Computed values

Crystal  Symmetry  Theory  Unit cell volume [Å³]  Number of formula units Z  Volume per atom [Å³]
CaZn3Te4  Pm  r²SCAN  257.2  1  32.15